Computed values

Calculations on the (20-1) surface of NbP2 (C2/m) with r²SCAN yield a work function φ of 5.08 eV.

With PBEsol, we obtain for a (110) slab of SrCaPBr (ca. 9 Å thick, in the ordered crystal's own setting, outermost Ca sites occupied by Mg) a work function φ of 3.82 eV.

With rSCAN, we obtain for the ZrTiGe2Si2 (100) surface (C2) (8.7-Å-thick slab) a work function φ of 4.13 eV.

Calculations on the (0001) surface of CsCu3Au6 (P-31m) with PBE yield a work function φ of 1.40 eV.

Calculations on the (10-12) surface of BaCu2 (P6/mmm) with PBE yield a work function φ of 2.36 eV.

Calculations on the (001) surface of CsLa3SbTe (Immm) with PBE yield a work function φ of 2.28 eV.

With r²SCAN+rVV10, we obtain for the Hf2CS MAX phase (0001) surface a work function φ of 5.25 eV.

Calculations on a sheet of Pt2S2SeTe (P3m1) (3 layers) with PBE (remark: doubtful) yield a work function φ of 5.34 eV.

With PBEsol, we obtain for the Fe5Ni2 (100) surface (C2/m) (8.2-Å-thick slab) a work function φ of 4.73 eV.

Calculations on a 2D slab of TiSTe (uniaxial strain of +3% parallel to the shortest primitive vector, no Poisson relaxation) with PBE (remark: doubtful) yield a work function φ of 4.97 eV.

Calculations on the half-Heusler MgNiBi (110) surface (F-43m) (ISPIN = 1) with r²SCAN yield a work function φ of 4.21 eV.

With PBE, we obtain for the TaMo5 (010) surface (Cmmm) (13.5-Å-thick slab) a work function φ of 4.47 eV.